compound	space group	theory	result
Ba2ZrS4	I4/mmm	r2SCAN	total magnetic moment 0.00 μB per formula unit
orthorhombic BeZnF₄	Cmcm	r2SCAN	magnetic moment 0.00 μB per formula unit